Calculated properties

We ran DFT (r2SCAN) on K3Cu3Sb2 (space group R-3m) and found that its crystal density is 4.07 g/cm³, its decomposition energy ΔEd (compound minus competing phases) is 66 meV atom⁻¹ and its cohesive energy per atom is 2.71 eV atom⁻¹.